Computed values

[r2SCAN] ordered Mg0.5Zn0.5S (I-42d): Frohlich constant for electrons = 0.729, electron polaron stabilization energy = 35 meV, m*_pol (electron) = 0.28 mₑ, hole Fröhlich coupling constant = 1.61, E_bind of the hole polaron = 77 meV, polaron effective mass m_p* (holes) = 1.7 mₑ
[r2SCAN] Ba2ZnSe2F2 (P-4m2): Frohlich constant for electrons = 1.73, electron polaron stabilization energy = 52 meV, m*_pol (electron) = 0.45 mₑ, hole Fröhlich coupling constant = 4.31, E_bind of the hole polaron = 136 meV, mean longitudinal optical phonon energy = 29 meV